DFT results

Compound & Symmetry & System & Theory & Remark & Result \\
\hline
trigonal TaCrFe₄ & P3̄m1 & - & r2SCAN meta-GGA & - & PDOS(EF) of tantalum 5d orbitals per eV per atom of Ta 1.53; PDOS(EF) of chromium 3d orbitals per eV per atom of Cr 0.46; PDOS(EF) of iron 3d orbitals per eV per atom of Fe 0.58 \\
Fm-3m Pt(100) on P-421m AgYTe2(001) & - & - & r2SCAN+rVV10 & this method failed a lab check: work of separation & ideal work of separation 2.36 J m-2 \\
rhombohedral Tl₂CuZnScTe₄ & R3m & temperature: 600, doping: 19 & a constant relaxation time in r2SCAN with spin-orbit coupling & - & S (ne = 10¹⁹ cm⁻³, T = 600 K, constant τ) 8 uV/K; CRTA Seebeck coefficient α at nh = 10¹⁹ cm⁻³ and T = 600 K 117 uV/K \\
CrP2S6 & R3 & at 300 K & r2SCAN+rVV10 & - & median group velocity of heat-carrying phonons along the direction of lowest thermal conductivity 1.6 km s⁻¹; median τ of heat-carrying phonons along the direction of lowest κ 30 ps \\
orthorhombic In₅AlAs₄Sb₂ & Pmm2 & - & r2SCAN meta-GGA & - & cell volume per atom 30 Å³ per atom \\
Na2AgPuI6 & R3 & - & r2SCAN+U & - & distance to the convex hull 29 meV/atom; crystal density 5.01 g cm⁻³ \\
triclinic In₃AuO₆ & P1̄ & - & MACE-MPA-0 (machine-learned potential) & - & compression modulus 138 GPa \\
Er₃Si₅/Si(001) interface, with interfacial Sn & - & - & r2SCAN meta-GGA & - & interfacial energy γ 0.96 J m-2 \\